Calculated properties

PET-OMAD-S+D3(BJ) (machine-learned potential) run on Sn₃SeS₅ (R3), ultrathin sheet, 2 ML finished: cleavage energy Ecl = 0.54 J/m2
PBE+D3(BJ) run on MoReS₄ (Pm), ultrathin sheet, 2 ML finished: cleavage energy Ecl = 0.60 J/m2
PBE+D3(BJ) run on HfSeTe (P3m1), ultrathin sheet, 3 ML finished: cleavage energy Ecl = 0.48 J/m2
SevenNet-l3i5+D3(BJ) (machine-learned potential) run on Sb₄Se₃Te₃ (Cm), ultrathin sheet, 3 ML finished: cleavage energy Ecl = 0.43 J/m2
rev-vdW-DF2 run on WS₃ (P4/ncc), ultrathin sheet, 1 layer thick finished: cleavage energy Ecl = 0.31 J/m2
PBE+D3(BJ) run on ZrAsBr (P3m1), ultrathin sheet, 2 ML finished: cleavage energy Ecl = 0.44 J/m2
LDA run on GeI₂ (R3̄m), ultrathin sheet, 2 ML finished: cleavage energy Ecl = 0.14 J/m2
rev-vdW-DF2 run on α-GeSe (Pnma), sheet, 1 layer (remark: doubtful) finished: cleavage energy Ecl = 0.46 J/m2
r2SCAN+D3(BJ) run on Hf4ZrSe10 (C2/m), sheet, 1 layer finished: cleavage energy Ecl = 0.34 J/m2
r2SCAN+SOC run on TlGaTeS (R3m), ultrathin sheet, 1 layer thick (remark: doubtful: it includes the strain energy of another functional's geometry) finished: cleavage energy Ecl = 0.03 J/m2
LDA run on 1T-PtSe₂ (P3̄m1), ultrathin sheet, 1 layer thick finished: cleavage energy Ecl = 0.39 J/m2
PET-MAD-S 1.6+D3(BJ) (machine-learned potential) run on MoSeTe (P3̄m1), ultrathin sheet, 1 layer thick finished: cleavage energy Ecl = 0.43 J/m2
PET-OMat-S+D3(BJ) (machine-learned potential) run on InGaSSe (R3m), ultrathin sheet, 1 layer thick finished: cleavage energy Ecl = 0.30 J/m2
PET-OMat-S+D3(BJ) (machine-learned potential) run on HfSSe (P2/m), ultrathin sheet, 1 layer thick finished: cleavage energy Ecl = 0.40 J/m2
rVV10 run on In₂SeS (P6₃mc), ultrathin sheet, 2 ML finished: cleavage energy Ecl = 0.32 J/m2
rev-vdW-DF2 run on C (Fmmm), ultrathin sheet, 1 layer thick finished: cleavage energy Ecl = 0.35 J/m2
rev-vdW-DF2 run on GeBiSbTe₄ (Pm), ultrathin sheet, 1 layer thick (remark: doubtful) finished: cleavage energy Ecl = 0.38 J/m2
PET-OMAD-S+D3(BJ) (machine-learned potential) run on SbBr₃ (R3̄), ultrathin sheet, 2 ML finished: cleavage energy Ecl = 0.30 J/m2
rVV10 run on ThTe₂I₂ (C2/m), ultrathin sheet, 3 ML finished: cleavage energy Ecl = 0.31 J/m2
PBEsol+D3(BJ) run on gray As, ultrathin sheet, 3 ML finished: cleavage energy Ecl = 1.25 J/m2
r2SCAN+D3(BJ) run on CdI2-type MgI₂, ultrathin sheet, 1 layer thick finished: cleavage energy Ecl = 0.19 J/m2
PBE+D3(BJ) run on ScNbPTe₂ (R3m), ultrathin sheet, 3 ML finished: cleavage energy Ecl = 0.63 J/m2
PBE+D3(BJ) run on MoVS₃Te (Pm), ultrathin sheet, 2 ML finished: cleavage energy Ecl = 0.65 J/m2
PET-MAD-S 1.6+D3(BJ) (machine-learned potential) run on Bi₃SbTe₆ (Pm), ultrathin sheet, 1 layer thick finished: cleavage energy Ecl = 0.33 J/m2